Mo4S2Se5Te [P3m1, no. 156] by rev-vdW-DF2 => unit cell volume 244.2 Å³, number of formula units Z 1
AgBa4Ge [C2/c, no. 15] by DFT (PBEsol) => unit cell volume 972.7 Å³, number of formula units Z 4
dititanium oxide (Ti2O) [P4_2/mnm, no. 136] by rMS-RPBEl => unit cell volume (6 atoms) 74.96 Å³
TiNbCP [P4/mmm] by DFT (PBE) => unit cell volume 53.51 Å³, number of formula units Z 1
ordered ZnSe0.25S0.75 [Cm, no. 8] by DFT (r2SCAN) => unit cell volume (16 atoms) 323.4 Å³
BaMgAuAg [R3m] by DFT (r2SCAN) => unit cell volume (hexagonal axes, Z = 3) 332.6 Å³
AlB2InO6 [R-3, no. 148] by DFT (r2SCAN) => unit cell volume (hexagonal axes) 273.6 Å³, number of formula units Z 3, volume per atom 9.120 Å³
Cr2GeMn [P-42m, no. 111] by DFT (r2SCAN) => unit cell volume 238.2 Å³, number of formula units Z 4
Cu2Mg4Pd [R-3m, no. 166] by MACE-MPA-0 (machine-learned potential) => unit cell volume (hexagonal axes) 371.9 Å³, number of formula units Z 3
cubic CaMoO3 by DFT (PBE) => unit cell volume (5 atoms) 62.34 Å³
MgCdBe2S4 [P3m1] by DFT (r2SCAN) => unit cell volume 151.8 Å³, number of formula units Z 1, volume per atom 18.98 Å³
Au4Br3ISe4 [P1, no. 1] by PET-MAD-S 1.6 (machine-learned potential) => unit cell volume (12 atoms) 362.4 Å³
Ca3TeO6 [R-3] by DFT (PBEsol) => unit cell volume (hexagonal axes) 837.6 Å³, number of atoms in the cell 60
Al5AuRu4 [P4/mmm, no. 123] by MACE-MPA-0 (machine-learned potential) => unit cell volume 140.5 Å³, number of atoms in the cell 10
Al2PAs [Pmc21] by DFT (LDA) => unit cell volume 169.5 Å³, number of formula units Z 2, volume per atom 21.19 Å³
GdLuO5Si [P2_1/c, no. 14] by DFT (r2SCAN) => unit cell volume 398.7 Å³, number of formula units Z 4, volume per atom 12.46 Å³
potassium pentafluorotellurate (KTeF5) [Pbcm, no. 57] by DFT (r2SCAN) => unit cell volume 485.0 Å³, number of formula units Z 4, volume per atom 17.32 Å³
NaLa3GeS3 [I4132] by DFT (r2SCAN) => unit cell volume (Z = 8) 1745 Å³, volume per atom 27.27 Å³
Mg3Hg3Se2S4 [Cm] by DFT (r2SCAN) => unit cell volume 611.3 Å³, number of formula units Z 2
Co2Pt6RhSc3 [C2/m, no. 12] by DFT (PBEsol) => unit cell volume 353.7 Å³, number of atoms in the cell 24
2H-NbSe2 [P63/mmc] by rVV10 => unit cell volume (Z = 2) 138.5 Å³
In6Se7 [P2_1/m, no. 11] by DFT (PBEsol) => unit cell volume 656.0 Å³, number of formula units Z 2, volume per atom 25.23 Å³
CoFeReTi [P4mm, no. 99] by MACE-MPA-0 (machine-learned potential) (remark: doubtful: it relaxed to a cell whose proportions differ from the given one's by over 8%) => unit cell volume (Z = 1) 52.29 Å³
Ga5In4P9 [I-4m2, no. 119] by DFT (r2SCAN) => unit cell volume 813.6 Å³, number of atoms in the cell 36, volume per atom 22.60 Å³